First-principles data

Q: What does LDA give for Al$_2$In$_3$P$_2$Sb$_3$ in No. 160 (remark: without LO-TO splitting)?
A: The highest zone-center phonon is 423 cm-1.

Q: What does r2SCAN give for W$_4$Gd$_4$SiO$_{20}$ in No. 88 (remark: without LO-TO splitting)?
A: The highest zone-center phonon is 953 cm-1.